Computed values

Q: What does HSE give for C18H24N2O4Pd [P-1, no. 2]?
A: The calculated VBM–CBM gap is 4.19 eV.

Q: What does r²SCAN give for La6CoRu [R-3, no. 148]?
A: The real part of the dielectric constant at a wavelength of 633 nm is -3.6 and the imaginary part of the dielectric constant at a wavelength of 633 nm is 20.

Q: What does r²SCAN+rVV10 with HSE06 band edges give for P63mc AlN(10-10) on R-3m TlBiS2(10-11)?
A: The valence band offset E_v(AlN) − E_v(TlBiS2) is -1.95 eV.

Task: estimate the r²SCAN result for EuAuIn4 [Cmcm, no. 63].
Answer: ε_2 at 0.5 eV excluding the intraband (Drude) term 98, ε_2 at 0.75 eV excluding the intraband (Drude) term 69, ε_2 at 1 eV excluding the intraband (Drude) term 49, ε_2 at 1.25 eV excluding the intraband (Drude) term 42, ε_2 at 1.5 eV excluding the intraband (Drude) term 38 and ε_2 at 2 eV excluding the intraband (Drude) term 25